First-principles data

According to r²SCAN+U, trigonal PdMnTeO6 in P-31c, #163 has a phonon cut-off frequency ν_max of 673 cm^-1, a centroid of the phonon DOS of 390 cm^-1, a Θ_D from the first moment of the phonon DOS of 748 K, a largest phonon DOS gap of 119 cm^-1, a zero-point vibrational energy of 72.5 meV/atom and a specific heat at constant volume at 298 K of 0.427 J/(g K). According to r²SCAN with HSE06 band edges, a B vacancy defect in tetragonal CaB2C2 in I4/mcm, #140 (growth conditions most conducive to defect formation) (remark: further charges may be stable) has a defect formation energy at mid-gap of 3.12 eV. At the r²SCAN level, orthorhombic V2Co3Rh3 intermetallic in Pmmm, #47 shows a plasma energy of 3.97 eV, a v_F,rms of 3.44 ×10⁵ m/s, a figure of merit ρ_0λ of 11.8 ×10⁻¹⁶ Ω m², a minimum plasma frequency of 3.66 eV, a highest plasma frequency ω_p in any direction of 4.24 eV and a product of bulk resistivity and mean free path (ρ_0λ) along the optimal axis of 10.9 ×10⁻¹⁶ Ω m². At the r²SCAN level, orthorhombic Ba3Ga3Ge2 (barium gallium germanide) in Cmcm, #63 shows a lightness (L*) of 73, a CIE 1976 a* coordinate of 0.00, a b* of 0.00 and a chroma (C*_ab) of 0.00. At the r²SCAN level, L12 Ni3Ge in Pm-3m shows a temperature coefficient of resistivity at 300 K of 0.37 % per K, a volume resistivity at 77 K of 5.5 micro-ohm cm, a 8 nm wire resistivity at 300 K along the best of three axes of 67 micro-ohm cm, a current-weighted electron mean free path at 300 K of 10 nm, a τ_Drude (300 K) of 36 fs and an electronic heat conductivity λ_e at 300 K by the Wiedemann–Franz–Lorenz law of 19 W m⁻¹ K⁻¹. At the r²SCAN level, a (001) slab of monoclinic UNa2Te2O10 in C2/m, #12 (O termination above Te) shows a surface relaxation Δz of the outer O atoms (relative to the slab center, outward positive) of 0.62 Å. According to r²SCAN, tetragonal SrCa2Al intermetallic in P4/mmm, #123 has a shear modulus G of 14.9 GPa, a Young's modulus of 36.3 GPa, a Poisson coefficient of 0.22, a crystal density of 2.19 g/cm³, a bulk modulus under hydrostatic loading of 21.7 GPa and a universal anisotropy of 0.35. At the PBEsol+DMFT at 600 K with a fixed double counting, paramagnetic level, trigonal Ni3Mo8N12 (nickel molybdenum nitride) in P-31m, #162 (double counting: fixed, bands: pbesol, kelvin: 600) shows a DMFT gap in the paramagnetic phase of 0.0 eV, a ratio of the DMFT effective mass to the band mass of 2.10, a γ per formula unit (DMFT) of 13.5 mJ/(mol K²), a largest persistent on-site moment along one axis in the paramagnetic DMFT solution of 0.66 μ_B and a largest unscreened (instantaneous) local moment along one axis within DMFT of 1.69 μ_B.